Calculated properties

According to r2SCAN+U+rVV10, orthorhombic KVBr3 (Imma) has a volume of the conventional unit cell (20 atoms) of 563.2 Å³.

According to vdW-DF3-opt1, cubic MgZrIrAl (F-43m) has a volume of the conventional unit cell of 262.7 Å³ and a number of atoms in the cell of 16.

At the r2SCAN+rVV10 level, orthorhombic C8H6ClNO2 (P212121) shows a volume of the conventional unit cell of 712.8 Å³ and a number of formula units Z of 4.

According to PBEsol, monoclinic Ca4HfPtO8 (P2/m) has a volume of the conventional unit cell of 177.1 Å³, a number of formula units Z of 1 and a volume per atom of 12.65 Å³.

At the PET-OMAD-S (machine-learned potential) level, cubic Na2CaGe (Fm-3m) shows a volume of the conventional unit cell (16 atoms) of 379.9 Å³ and a volume per atom of 23.74 Å³.

At the PBEsol level, orthorhombic HfTi2TaO8 (Imm2) shows a volume of the conventional unit cell of 270.2 Å³ and a number of atoms in the cell of 24.

At the LDA level, B1 NaI shows a volume of the conventional unit cell of 245.9 Å³ and a number of atoms in the cell of 8.

According to r2SCAN+U, rhombohedral CrMoO3 (R-3) has a volume of the conventional unit cell (hexagonal axes, Z = 6) of 324.3 Å³ and a volume per atom of 10.81 Å³.

At the PBEsol level, orthorhombic V2TaNbO8 (Pmm2) shows a volume of the conventional unit cell of 212.1 Å³, a number of atoms in the cell of 12 and a volume per atom of 17.67 Å³.

At the OFR2 level, cubic PtAlPb (F-43m) shows a volume of the conventional unit cell of 251.0 Å³ and a number of formula units Z of 4.

At the PBE level, 3C-SiC shows a volume of the conventional unit cell of 83.90 Å³ and a number of formula units Z of 4.

At the MEAM (force field) level, monoclinic MnFe2Ni (C2/m) shows a volume of the conventional unit cell (8 atoms) of 94.38 Å³.

At the MACE-MPA-0 (machine-learned potential) level, hexagonal SnC (P63mc) shows a volume of the conventional unit cell (16 atoms) of 258.1 Å³.

According to HSE06+D3, triclinic RhW7S16 (P1) has a volume of the conventional unit cell (Z = 1) of 407.3 Å³.

At the HSE06 level, tetragonal MgScTa (I4mm) shows a volume of the conventional unit cell (6 atoms) of 125.8 Å³ and a volume per atom of 20.97 Å³.

According to r2SCAN, Y4IrS3 (Cmmm) has a volume of the conventional unit cell (Z = 2) of 356.5 Å³.